DFT-r2SCAN run on Sc5RuCu4 [P4/mmm, no. 123] finished: unit-cell volume (10 atoms) = 168.2 Å³, volume per atom = 16.82 Å³
mBEEF run on CoNiAgAl3 [I4/mmm] finished: unit cell volume (24 atoms) = 308.3 Å³
DFT-r2SCAN run on Mg6GaAl [P4/mmm, no. 123] finished: cell volume = 163.0 Å³, number of formula units Z = 1
BEEF-vdW run on Ti4NiPt [P4/mmm] finished: unit cell volume (6 atoms) = 93.01 Å³
r2SCAN+rVV10 run on In3Se2S2 [C2/m, no. 12] finished: conventional cell volume (14 atoms) = 329.6 Å³, volume per atom = 23.54 Å³
r2SCAN+D4 run on Bi2HgO4 [P21/c, no. 14] finished: unit cell volume = 251.3 Å³, number of formula units Z = 2
DFT-r2SCAN run on BiInTe [Pnma, no. 62] finished: cell volume (Z = 4) = 434.6 Å³, volume per atom = 36.22 Å³
revPBE run on AlBr3 [P21/c, no. 14] (remark: it relaxed far from the starting structure) finished: unit cell volume = 1087 Å³, number of atoms in the cell = 16
DFT-PBE run on HfTa2NbN4 [P3m1, no. 156] finished: unit-cell volume (Z = 1) = 108.5 Å³, volume per atom = 13.56 Å³
r2SCAN+rVV10 run on La2PTe [R-3m, no. 166] finished: volume of the conventional unit cell (hexagonal axes, 12 atoms) = 366.0 Å³, volume per atom = 30.50 Å³
DFT-PBEsol run on PdCu8 [I4/mmm, no. 139] finished: volume of the unit cell (Z = 2) = 213.0 Å³
DFT-r2SCAN run on BaCa2Mg2Sn2 [R-3m] finished: cell volume V (hexagonal axes, 21 atoms) = 652.9 Å³, volume per atom = 31.09 Å³
r2SCAN+rVV10 run on Ni3GaP3 [Cm, no. 8] finished: unit-cell volume (14 atoms) = 181.7 Å³
PBE0 run on CdBeZn2O4 [I-42m] finished: unit cell volume (Z = 2) = 178.3 Å³
DFT-r2SCAN run on Hf5Si4 [P41212, no. 92] finished: cell volume = 635.8 Å³, number of formula units Z = 4
DFT-r2SCAN run on SrCuInS3 [Cmcm] finished: unit cell volume = 500.2 Å³, number of atoms in the cell = 24
Stillinger-Weber (force field) run on Cd2ZnSTe2 [Imm2, no. 44] finished: conventional cell volume (12 atoms) = 345.2 Å³, volume per atom = 28.77 Å³
DFT-r2SCAN run on AgZnInS3 [Cm, no. 8] finished: unit cell volume = 273.7 Å³, number of formula units Z = 2, volume per atom = 22.80 Å³
r2SCAN+rVV10 run on LaRuGe [P4/nmm, no. 129] finished: volume of the unit cell = 131.0 Å³, number of atoms in the cell = 6, volume per atom = 21.83 Å³
DFT-r2SCAN run on CdHgSe2 [I-42d, no. 122] finished: unit cell volume = 468.7 Å³, number of formula units Z = 4
BLYP+D3 run on BaSeAs2O8 [C2/m, no. 12] finished: unit cell volume = 378.0 Å³, number of formula units Z = 2
DFT-r2SCAN run on MgPt2In4 [R-3m, no. 166] finished: conventional cell volume (hexagonal axes, 21 atoms) = 480.1 Å³, volume per atom = 22.86 Å³
GFN1-xTB (tight binding) run on Ge4C [R3m, no. 160] finished: unit cell volume (hexagonal axes, Z = 6) = 594.4 Å³
MACE-MPA-0 (machine-learned potential) run on ordered Si1.5Ge0.5C [Imm2, no. 44] finished: cell volume = 159.4 Å³, number of atoms in the cell = 12
LAK run on Pt2NiAl3 [I-42d, no. 122] finished: unit-cell volume = 403.3 Å³, number of atoms in the cell = 24
PET-OMat-S (machine-learned potential) run on CuPt-ordered In0.5Ga0.5Sb finished: cell volume (hexagonal axes, 12 atoms) = 399.8 Å³
DFT-PBEsol run on IrS2 [P42/mnm, no. 136] finished: unit cell volume (Z = 2) = 103.8 Å³
DFT-PBEsol run on Hf4TiTa5Si6 [P3] finished: unit cell volume = 264.8 Å³, number of atoms in the cell = 16
r2SCAN+rVV10 run on Cd3ZnS3Te [Pm, no. 6] finished: unit cell volume (8 atoms) = 205.6 Å³
DFT-PBEsol run on B11 TiAu [P4/nmm, no. 129] finished: conventional cell volume = 65.71 Å³, number of atoms in the cell = 4
MS1 run on K2NaCuF6 [Fm-3m, no. 225] finished: cell volume = 564.6 Å³, number of atoms in the cell = 40
DFT-PBE run on Si2CGe [P3m1] finished: volume of the unit cell = 123.9 Å³, number of atoms in the cell = 8, volume per atom = 15.49 Å³